First-principles data

Formula; Symmetry; Functional; Result
Na2MgF4; Fd-3m; r²SCAN; "conventional cell volume (Z = 8) 719.0 Å³; volume per atom 12.84 Å³"
L12 TmIn3; -; BLYP; "unit cell volume 106.4 Å³; number of atoms in the cell 4"
LaYOs4P4; Cmmm; r²SCAN; cell volume V (Z = 2) 339.8 Å³
AgZnAsS4; I-4; r²SCAN; "cell volume V 304.8 Å³; number of atoms in the cell 14"
TiSi5C6; P31m; GFN1-xTB (tight binding); "cell volume (Z = 1) 136.5 Å³; volume per atom 11.37 Å³"
NbVS3; P-3c1; r²SCAN+rVV10; "volume of the unit cell (Z = 8) 697.6 Å³; volume per atom 17.44 Å³"
Mg2CuAs2O8; P-1; r²SCAN; cell volume (Z = 1) 155.3 Å³
MnCl3; R-3c; r²SCAN+U; "unit cell volume (hexagonal axes) 534.2 Å³; number of formula units Z 6; volume per atom 22.26 Å³"
NaLaZr2O6; P4/mmm; GGA-PBE; volume of the unit cell (10 atoms) 141.4 Å³
NaAu3ZrSe4; P-43m; WC; "volume of the unit cell (9 atoms) 242.1 Å³; volume per atom 26.90 Å³"
cubic LaGaO3; -; r²SCAN; "volume of the conventional unit cell 58.35 Å³; number of atoms in the cell 5; volume per atom 11.67 Å³"
AcNiSi3; I4mm; r²SCAN; "conventional cell volume 179.6 Å³; number of formula units Z 2"
C6H10Br2HgN2S4; P-1; r²SCAN+rVV10; "unit cell volume 685.0 Å³; number of atoms in the cell 50"
ZnSe; -; vdW-DF2; volume of the unit cell (8 atoms) 204.8 Å³
ZrNbFe2; Amm2; r²SCAN; unit cell volume (Z = 2) 119.6 Å³
Li2PtBi; F-43m; r²SCAN; unit cell volume (Z = 4) 276.3 Å³
Ca3Al2O6; R-3; r²SCAN+rVV10; "unit cell volume (hexagonal axes) 1347 Å³; number of atoms in the cell 99"
LaAgCdP2; P3m1; r²SCAN; volume of the conventional unit cell (5 atoms) 112.6 Å³
PtNi4Al5; P4/mmm; GGA-PBEsol; "cell volume 122.5 Å³; number of atoms in the cell 10; volume per atom 12.25 Å³"
Nb2MoPt; Fm-3m; LAK; "conventional cell volume 280.5 Å³; number of formula units Z 4"
Be3(BO3)2; I-43m; r²SCAN; cell volume (Z = 4) 395.6 Å³
AgBi3; Imm2; r²SCAN+rVV10; "unit-cell volume (Z = 2) 230.1 Å³; volume per atom 28.76 Å³"
Mo2CrB2; P4/mbm; GGA-PBEsol; unit cell volume (Z = 2) 103.5 Å³
Co2(AsO4)(OH); Pnnm; r²SCAN+U; conventional cell volume (36 atoms) 433.4 Å³